First-principles data

With DFT (PBEsol), we obtain for Mg5STe4 (R3m) a unit cell volume (hexagonal axes) of 930.4 Å³ and a number of formula units Z of 3. With vdW-DF2, we obtain for bcc elemental sodium a cell volume (2 atoms) of 70.93 Å³. With DFT (PBEsol), we obtain for Ti₃V₂C₃N₂ (I4/mmm, tetragonal) a cell volume (Z = 2) of 183.9 Å³. With SG4, we obtain for K6O2S (P-31m) a unit cell volume (Z = 1) of 274.6 Å³. Calculations on CeCoSb₂ (P4/nmm, tetragonal) with DFT (r2SCAN) (remark: doubtful) yield a volume of the unit cell of 187.2 Å³, a number of atoms in the cell of 8 and a volume per atom of 23.40 Å³. Calculations on OsAsSe (P2₁/c, monoclinic) with DFT (r2SCAN) yield a conventional cell volume of 215.9 Å³ and a number of atoms in the cell of 12. Calculations on Mn₅Ni (P6̄2m, hexagonal) with MACE-MPA-0 (machine-learned potential) yield a unit cell volume (Z = 1) of 66.67 Å³. With DFT (r2SCAN), we obtain for BaCdO2 (Pnma) a volume of the conventional unit cell (Z = 4) of 270.7 Å³. With DFT (PBEsol), we obtain for MgLu₂GeO₆ (R3̄, rhombohedral) a volume of the conventional unit cell (hexagonal axes) of 327.1 Å³ and a number of formula units Z of 3. Calculations on Zr₅FeZn₂ (Pbam, orthorhombic) with DFT (r2SCAN) yield a volume of the conventional unit cell of 312.6 Å³, a number of atoms in the cell of 16 and a volume per atom of 19.54 Å³. With rSCAN, we obtain for Nb₂WMo (Fm3̄m, cubic) a cell volume V of 267.0 Å³ and a number of formula units Z of 4. With MS1, we obtain for La₂Cd₄Zn₂GaSn (C222, orthorhombic) a cell volume (Z = 2) of 468.8 Å³.